r²SCAN run on Ga5In2Mg4 [P2/m] finished: C11 = 61.3 GPa, C12 = 41.2 GPa, C13 = 53.9 GPa, C22 = 61.7 GPa, C23 = 51.4 GPa, C33 = 53.3 GPa